Compound, Symmetry, Case, Method, Remark, Result
KDyS2, R-3m, Zr on Dy's site, r2SCAN+rVV10 with HSE06 band edges, further charges may be stable, zero-phonon line for hole capture in charge state 0 2.43 eV; reorganization energy for hole capture by the q = 0 defect 0.42 eV; avg. phonon energy (h⁺ capture at q = 0) 33 meV; lower bound on the electron–phonon coupling strength (Huang–Rhys S) for hole capture at defect charge 0 12.8; crossing-point barrier for nonradiative multiphonon hole capture by the center in charge state 0 2.38 eV; peak emission energy Eem for hole capture at charge 0 (if radiative) 2.01 eV
zinc-blende GaP, F-43m, O on P's site next to S on P's site, HSE06, the host may rearrange around O_P–S_P(0), binding energy (positive if bound) for (O_P-S_P)⁰ from O_P⁻¹ + S_P⁺¹ 0.98 eV
HfCo₃B, "Pm3̄m, #221", -, AM05, -, wavenumber of the lowest-lying optical phonon at the Brillouin zone centre (negative if imaginary) 127.7 cm^-1
LaThCo₄B₄, "P4/mmm, #123", -, r²SCAN, -, crystal density 8.38 g/cm3; energy relative to the most stable decomposition products -4 meV per atom; cohesive energy (E_coh) 5.82 eV per atom; DOS at EF 0.27 per eV per atom
Pt₂GeP₂S, "Pm, #6", -, HSE06, -, maximum directional lattice thermal conductivity κ_lat at room temperature (BTE with HSE06 force constants) 70.45 W m-1 K-1
KRe₈Te₈Se₈Cl₃₁, "P1, #1", -, DD-r2SCANH with spin-orbit coupling, -, difference between the lowest direct and fundamental band gaps (E_dir − Eg) in DD-r2SCANH 0.00 eV
YFe₂GeP, "I4mm, #107", -, r²SCAN, -, density of states within about 0.2 eV of the Fermi energy 0.520 states/eV per atom; G_VRH 100.7 GPa; VRH-averaged elastic modulus E 246.8 GPa; stiffness matrix element C11 301.0 GPa; stiffness matrix element C12 96.81 GPa; stiffness matrix element C13 90.15 GPa
Hf2Ir2Co2InGa, I-4, -, PBEsol, -, magnetic moment 0.2 Bohr magnetons per atom
SrAg₅Ga₂, "Immm, #71", -, r²SCAN, -, resistivity–mean free path product along the worst axis 18.6 ×10⁻¹⁶ Ω m²
β-Al0.5Ga1.5O3/β-Al1.25Ga0.75O3 on β-Al1.25Ga0.75O3(−201), -, -, a dielectric-dependent hybrid with spin–orbit coupling, this method failed a lab check: barrier for holes, valence band offset of the first layer with respect to the second layer 0.255 eV
CaMn₃O₅, "P2₁/m, #11", -, r2SCAN+U, -, EFG Vzz (Ca) 2.78 ×10²¹ V/m²; EFG asymmetry parameter η at the Ca site 0.49; absolute value of the nuclear quadrupole coupling constant of calcium 2.75 MHz; highest zero-field quadrupole resonance frequency of the Ca nuclei 0.574 MHz
TbPS, "Pnma, #62", -, r²SCAN, -, 1D u_rms(Tb) at 0 K 0.033 Å; 1D u_rms(P) at 0 K 0.049 Å; 1D u_rms(S) at 0 K 0.047 Å
C₆H₁₈Cl₂N₂O₂Zn, "P2₁, #4", -, r2SCAN+rVV10, -, density of states effective mass for electrons 0.61 m_0; effective density of states in the conduction band at room temperature 1.2e+19 cm^-3; gap to the next-higher conduction band 0.73 eV; hole effective mass mh* 14 m_0; valence band DOS mass 8.7 m_0; valence band effective density of states Nv at room temperature 6.5e+20 cm^-3
Sc₅Ag₄Al (110), "P4/mmm, #123", 4.8 Å thin film, HSE06, doubtful: it includes the strain energy of another functional's geometry, surface energy 1.3 J/m2
BaGa₂As₂O₇, "R32, #155", electrons, r2SCAN with spin–orbit coupling, -, S at carrier concentration 1e+18 cm⁻³ and T = 300 K -671 uV/K; S at carrier concentration 1e+19 cm⁻³ and T = 300 K -472 uV/K; S at carrier concentration 1e+20 cm⁻³ and T = 300 K -275 uV/K; S at carrier concentration 1e+21 cm⁻³ and T = 300 K -88 uV/K
Li₂MnRhO₆, "C2, #5", -, r²SCAN, -, E_f -1.5 eV per atom
LaCu4AsP2, P4/nmm, -, r²SCAN, -, absorption cross section per unit volume of a small sphere in water from 400 to 700 nm 10 μm²/μm³; absorption cross section per unit volume of a small sphere in water from 700 to 1350 nm 3.1 μm²/μm³
Ag₂CdSnTe₄, "I4̄, #82", "temperature: 300, bands: hse06, carriers: holes, doping: 19", "AMSET without the carriers' screening of phonons (r2SCAN's bands fitted to HSE06's, with spin-orbit coupling)", -, "hole mobility at room temperature (AMSET) 128 cm² V⁻¹ s⁻¹; hole mobility μh at room temperature along the second-highest-mobility axis (AMSET) 119 cm² V⁻¹ s⁻¹; ratio of POP to total scattering rate for holes in the pristine crystal at room temperature 91 %; hole POP scattering rate at room temperature (undoped crystal) 27.8 per ps; AMSET-calculated mobility at room temperature for a hole concentration of 10¹⁹ cm⁻³ 81 cm² V⁻¹ s⁻¹; hole conductivity σp from AMSET (10¹⁹ holes/cm³, 300 K) 129 S/cm"
RbLiRuF₆, "P312, #149", -, r²SCAN, -, magnetic moment 0.2 Bohr magnetons per atom
Mn₃GaB, "Pm3̄m, #221", -, r²SCAN, -, magnetic moment 1.9 Bohr magnetons per atom
Rb₂HfBr₄I₂, "C2/m, #12", "ε = +2.4% along [010], all other strain components zero", PBEsol, -, "calculated direct gap Eg,dir 2.736 eV"
Li₂RaP₂, "I4/mmm, #139", -, r2SCAN shifted to the HSE06 gap, -, index of refraction at 589 nm for light polarized perpendicular to the c-axis 3.04; RI at 589 nm (along c) 3.91
Zr₃Zn₃N, "Fd3̄m, #227", -, r²SCAN, -, density of states at the Fermi level 0.54 per eV per atom
"SnO₂(100)/ilmenite-type CaSnO₃(101̄4), coincidence cell 2", -, -, r2SCAN+rVV10, -, ideal work of separation (W_sep) 2.10 J/m2; smallest cross-interface atomic separation 2.01 Å; interfacial dipole shift 0.886 eV